Within HSE, kesterite Ag₂ZnGeS₄ [I4̄] is found to have a frequency of the most intense Raman mode above 50 cm⁻¹ calculated with HSE06 of 367 cm^-1, a HSE06-calculated scattering efficiency S of the strongest Raman band above 50 cm⁻¹ of 1370.8 10⁻⁹ per cm and steradian, a HSE06 differential Raman cross section per unit volume summed over all non-LO lines above 50 cm⁻¹ of 3412.6 10⁻⁹ per cm and steradian, a fraction of the total integrated Raman intensity in the strongest peak (HSE06) of 40 % and an ω_max(Γ) in HSE06 without LO-TO splitting of 381 cm^-1.